Calculated properties

La2YTi [#47] was studied in r2SCAN+SOC, where its conventional cell volume equals 121.2 Å³ and its number of atoms in the cell equals 4.

CrB-type NbB [#63] was studied in PET-OMat-S (machine-learned potential), where its conventional cell volume equals 92.60 Å³ and its number of atoms in the cell equals 8.

FeV2O6 [#2] was studied in r2SCAN+U, where its conventional cell volume (27 atoms) equals 303.8 Å³.

PdNi2Al3 [#123] was studied in PET-OMat-S (machine-learned potential), where its conventional cell volume (6 atoms) equals 77.23 Å³ and its volume per atom equals 12.87 Å³.

Within HSE06+D3, CaZnAsCl [#166] is found to have a conventional cell volume (hexagonal axes) of 564.7 Å³ and a number of atoms in the cell of 24.

CaFe2(HPO4)(PO4)2 [#14] was studied in r2SCAN+U, where its conventional cell volume equals 826.1 Å³ and its number of atoms in the cell equals 76.

Ti2RuPd [#123] was studied in r2SCAN, where its conventional cell volume (Z = 1) equals 59.96 Å³ and its volume per atom equals 14.99 Å³.

ZrSSe [Pnma] was studied in MACE-MPA-0 (machine-learned potential), where its conventional cell volume equals 228.5 Å³ and its number of formula units Z equals 4.

Within BLYP, BaPbMoWO8 [I-4] is found to have a conventional cell volume (24 atoms) of 415.4 Å³ and a volume per atom of 17.31 Å³.

Within r2SCAN+U+rVV10, SrTe2 [#205] is found to have a conventional cell volume of 484.2 Å³ and a number of formula units Z of 4.

Within LDA, NbWS2Se2 [#156] is found to have a conventional cell volume of 228.8 Å³ and a number of formula units Z of 2.

Pt2OCl2 [I41/amd] was studied in r2SCAN, where its conventional cell volume equals 417.0 Å³ and its number of formula units Z equals 4.